First-principles data

crystal	space group	system	method	ΔE vs. the undeformed cell [meV atom⁻¹]	uniaxial normal stress (compression negative) [GPa]
PdInF6	P-1, No. 2	+2.4% uniaxial strain along [100]	DFT (r2SCAN)	0.072	0.590